Computed values

## Sc$_{2}$PBi (P6$_{3}$/mmc, No. 194), (11$\bar{2}$0) biaxial strain, ε = +0.5%
hybrid DFT (HSE06) results
remark: without LO-TO splitting
top optical phonon: 291 cm-1

## SrNiCo$_{2}$F$_{8}$ (P2/m, No. 10)
r2SCAN+U results
remark: has imaginary modes; without LO-TO splitting
top optical phonon: 501 cm-1

## TiSnPtS$_{6}$ (R3, No. 146), external pressure of 4 GPa
PET-MAD-S 1.6+D3(BJ) (machine-learned potential) results
remark: without LO-TO splitting
top optical phonon: 358 cm-1

## LaAu4Zn (F-43m), on the lattice of LaPt4Zn
DFT (PBEsol) results
remark: without LO-TO splitting
top optical phonon: 267 cm-1

## ScCdNi4 (F-43m), +2% uniaxial strain along [001]
MACE-MPA-0 (machine-learned potential) results
remark: without LO-TO splitting
top optical phonon: 274 cm-1

## GaO (Imm2)
DFT (r2SCAN) results
remark: without LO-TO splitting
top optical phonon: 647 cm-1

## TiSHI (R3m, No. 160)
PET-OMat-S+D3(BJ) (machine-learned potential) results
remark: without LO-TO splitting
top optical phonon: 1015 cm-1

## TaCu$_{6}$Al$_{5}$ (Cmmm, No. 65)
MACE-MPA-0 (machine-learned potential) results
remark: without LO-TO splitting
top optical phonon: 368 cm-1